First-principles data

calcium hydride iodide (CaHI) (#129) by r2SCAN+rVV10 → cell volume 140.5 Å³, number of atoms in the cell 6, volume per atom 23.41 Å³
Sr2CaGa (Cmcm) by r²SCAN → volume of the unit cell (Z = 4) 631.0 Å³, volume per atom 39.44 Å³
In1 Ni1 Pd1 (#129) by SevenNet-l3i5 (machine-learned potential) → unit cell volume (Z = 2) 98.52 Å³
Ca2 N4 Ti1 V1 (#11) by r²SCAN → unit cell volume (Z = 2) 206.6 Å³
Mg9 O24 V10 (#2) by r2SCAN+U → volume of the conventional unit cell 454.1 Å³, number of formula units Z 1
bismuth phosphate (BiPO4) (#63) by GGA-PBEsol → cell volume V (Z = 4) 319.2 Å³
SrPb2O2BrCl (P-1) by LDA → cell volume V 322.7 Å³, number of formula units Z 2
Fe1 Rh3 (#194) by GGA-PBEsol (remark: not the ground state) → cell volume V 104.6 Å³, number of formula units Z 2, volume per atom 13.08 Å³
Fe5 Si1 (#164) by MACE-MPA-0 (machine-learned potential) → conventional cell volume (6 atoms) 68.68 Å³
Al1 B2 In3 N6 (#38) by rev-vdW-DF2 → unit cell volume 324.9 Å³, number of atoms in the cell 24
scandium disilicide (ScSi2) (#63) by GGA-PBEsol → cell volume 194.3 Å³, number of atoms in the cell 12
Ag1 Ni1 Sn8 (#21) by r²SCAN → volume of the unit cell (Z = 2) 485.2 Å³
Rb3Cs3Cd6AsP5 (P31m) by r²SCAN → unit-cell volume 572.7 Å³, number of atoms in the cell 18
Au2 La1 Rh1 (#139) by r²SCAN → unit cell volume 158.3 Å³, number of atoms in the cell 8
As3 Ga1 In3 N1 (#156) by MS-B86bl → unit cell volume (Z = 1) 192.8 Å³, volume per atom 24.10 Å³
Ba1 Mg1 Sr4 (#38) by r²SCAN → unit-cell volume (12 atoms) 611.5 Å³